Ni6La2Ca (space group No. 191) was studied in DFT-r2SCAN (remark: metallic, and in good metals electrons carry most of the heat), where its B/G ratio equals 2.73, its longitudinal sound velocity v_L equals 4.47 km s⁻¹, its transverse sound velocity equals 2.22 km s⁻¹, its mean sound speed equals 2.49 km s⁻¹, its Debye temperature equals 280 K and its minimum lattice thermal conductivity κ_min equals 0.71 W/(m K). AgZr5Sb3 (space group No. 193) was studied in DFT-r2SCAN, where its √⟨u²⟩ per Cartesian component for Zr at 0 K equals 0.037 Å, its √⟨u²⟩ per Cartesian component for Ag at 0 K equals 0.039 Å and its √⟨u²⟩ per Cartesian component for Sb at 0 K equals 0.035 Å. Within DFT-PBEsol, Ca2SrBaSb2O (space group No. 107) (-3.6% biaxial strain in the (001) plane, other dimensions held) (remark: without LO-TO splitting) is found to have an ω_max(Γ) of 338 cm⁻¹. Within r2SCAN+rVV10 shifted to the HSE06 gap, PaAsS4 (space group No. 5) is found to have a computed energy difference ΔE (absorption onset minus band gap) of 0.20 eV, an optical absorption edge at 10 μm⁻¹ (direct transitions only) of 2.73 eV, an α_dir(589 nm) of 0.00 per μm and an ideal PCE at 0.5 μm absorber thickness (direct transitions only) of 14.3 %. Within DFT-r2SCAN, InAlBaO4 (space group No. 173) is found to have an average electronic part of the relative permittivity of 3.190, a zero-frequency electronic refractive index (directional average) of 1.786 and a birefringence Δn (n_e − n_o) of -0.048. Within DFT-r2SCAN, β-RuP4 (at 600 K) is found to have an a-axis lattice thermal conductivity of a single 100 nm grain of 8.2 W/(m K), a lattice thermal conductivity along the b axis within a single 100 nm grain of 8.0 W/(m K) and a phonon thermal conductivity in the c direction inside one 100 nm grain of 7.7 W/(m K). Within r2SCAN + spin-orbit coupling, conduction electrons in ordered HgTe0.8S0.2 (space group No. 160) (remark: The undoped crystal's own electrons and holes change the coefficient by 10 μV/K or more up to 10¹⁹ per cm³ at 300 K, up to 10²⁰ at 600 K and up to 10²⁰ at 900 K, and the second set's often at heavier doping and lower temperature too. Those values hang on the gap, and on giving electrons and holes the same relaxation time. r2SCAN usually makes a gap too narrow) is found to have a S at carrier concentration 1e+19 cm⁻³ and T = 900 K of -20 uV/K and a S at carrier concentration 1e+20 cm⁻³ and T = 900 K of -99 uV/K. GaPdCa (space group No. 62) was studied in DFT-r2SCAN, where its interband contribution to ε_2 at 3 eV equals 8.3 and its interband contribution to ε_2 at 5 eV equals 4.7. Within r2SCAN+U+rVV10 shifted to the HSE06 gap, PdFe2CsBr8 (space group No. 1) is found to have a refractive index extrapolated to infinite wavelength of 2.16, an electronic part of the relative permittivity (ε_el) of 4.65, a refractive index at 589 nm of 2.21, a long-wavelength refractive-index anisotropy of 0.069, a refractive-index anisotropy at 589 nm of 0.104 and an optical absorption edge at 1 μm⁻¹ (direct transitions only) of 1.46 eV. Within r2SCAN+rVV10 with HSE06 band edges, Ag vacancy in Ag2BeSnSe4 (space group I-42m) (in the growth that favours it most) is found to have a formation energy (E_F = E_g/2) of 0.28 eV. MgNa4Si2Se6 (space group No. 5) was studied in DFT-r2SCAN, where its electron density-of-states effective mass equals 1.3 m_0, its N_C (300 K) equals 3.6e+19 cm⁻³, its energy separation between the two lowest conduction bands equals 0.51 eV, its hole eff. mass equals 2.5 m_0, its valence-band density-of-states effective mass equals 5.6 m_0 and its effective DOS N_v (T = 300 K) equals 3.3e+20 cm⁻³. Within DFT-HSE06, the Cu(2p3/2) photoemission peak of CdCu2SiSe2S2 (space group No. 5) is found to have an E_B measured from E_VBM of 929.51 eV. Within optPBE-vdW, the neutral V_Ir defect (5-fold site) in Ir2LaGeP (space group No. 129) (30-atom cell) is found to have a near-Fermi-level density of states (DOS, window half-width ≈ 0.4 eV) of 0.561 states/eV per atom. Within r2SCAN+rVV10, a film of NiS(10-11) on MnTiO3(01-12) is found to have a shortest nearest-neighbour distance across the interface of 1.92 Å. Within r2SCAN+U, tetragonal CoBiO3 (space group No. 99) is found to have an E_f of -1.3 eV/atom. Within DFT-r2SCAN, migration of the gold interstitial in C (space group No. 227) (diamond-cubic, -1 charge state) is found to have an energy barrier for three-dimensional migration of 7.44 eV.